| compound | symmetry | theory | result |
|---|---|---|---|
| RbNTeO3F4 | P-1, #2 | DFT-r2SCAN | electron density-of-states effective mass 11 m_e; Nc at 300 K 9.3e+20 cm^-3; E_CB2 − E_CB1 0.00 eV; hole effective mass mh* 14 m_e; DOS effective mass m*_DOS (holes) 11 m_e; effective density of states at the valence band edge at 300 K 8.9e+20 cm^-3 |
| TeOF2 | P2_1, #4 | DD-r²SCANH with spin-orbit coupling | theoretical Eg 7.1 eV |
| PdTeSe4 | P2/m, #10 | PBEsol+DMFT | largest lasting magnetic moment of any d shell in the paramagnetic regime 0.031 Bohr magnetons; maximum short-time (τ = 0) d-shell moment 0.929 Bohr magnetons; mass enhancement factor 1.016 |
| LaPd6P4 | P-6m2, #187 | DFT-r2SCAN | formation energy from the elements -0.7 eV atom⁻¹ |